r2SCAN gives Lu2Cr3O12 (Fddd) a magnetic moment of 0.00 μB per formula unit.

r²SCAN+rVV10 predicts that Ho3CoO6 (Cmc21) (remark: 4f moments left out; the magnetic order is undecided) has a magnetic moment of 4.0 μB/formula unit.

r²SCAN+rVV10 gives Hg2TeS (P3221) a total magnetic moment of 0.00 μB/formula unit.

r2SCAN predicts that CsCdScSe3 (Cmcm) has a net magnetic moment of 0.00 μB per formula unit.

r2SCAN predicts that KNa13LaTcSi4O20 (I-4) has a total spin moment of 0.00 μB per formula unit.

r2SCAN gives LaIrGe (I41md) a magnetic moment of 0.00 μB/formula unit.

WC gives RuNi (P3m1) a total magnetic moment of 0.00 μB per formula unit.

r2SCAN predicts that MnCu2Al Heusler alloy (Fm-3m) has a total magnetic moment of 3.69 μB per formula unit.

PBE gives vacancy-ordered double perovskite Rb2SnBr6 a total moment μ_tot of 0.00 μB per formula unit.

r²SCAN+rVV10 predicts that GaGeBi2 (P3m1) has a net moment per formula unit of 0.00 μB.

r2SCAN gives Eu3Cu2Se4 (R-3m) (remark: the magnetic order is undecided) a total magnetic moment of 20.99 μB per formula unit.

r2SCAN gives Gd2IrO6 (P2/c) (remark: the magnetic order is undecided) a total spin moment of 0.00 μB per formula unit.

PBE gives Cr6Zn6B (Fd-3m) a total moment μ_tot of 0.00 μB per formula unit.

r2SCAN predicts that LiMgAgC4 (C2) has a total moment μ_tot of 0.00 μB per formula unit.

r2SCAN predicts that FeVO3 (R3c) (remark: other calculations of this phase find no net moment) has a magnetic moment per formula unit of 5.78 μB.

r2SCAN gives Zr2Ni6Zn (C2/m) a magnetic moment of 0.00 μB/formula unit.

r²SCAN+D3 predicts that (H3P2O2Cl3)(HCl)2 (P1) has a total spin moment of 0.00 μB per formula unit.

r2SCAN predicts that MgPt(CN)2 (Immm) has a total spin moment per formula unit of 0.00 μB.

r²SCANh gives LiNbO3-type ZnSnO3 (R3c) a total moment μ_tot of 0.00 μB per formula unit.

r2SCAN predicts that Ho3Os (Pnma) (remark: 4f moments left out) has a net magnetic moment of 0.00 μB/formula unit.

HSE06 predicts that LiZrCoSi (P42/mmc) (remark: another spin order may be lower) has a total moment μ_tot of 0.96 μB per formula unit.

r2SCAN gives LaRuSi3 (I4mm) a net magnetic moment of 0.00 μB per formula unit.

r²SCAN+rVV10 gives Tl2CaS2 (R-3m) a total spin moment of 0.00 μB per formula unit.

r²SCAN+rVV10 gives ZnIn2SnAs4 (I-42m) a net magnetic moment of 0.00 μB/formula unit.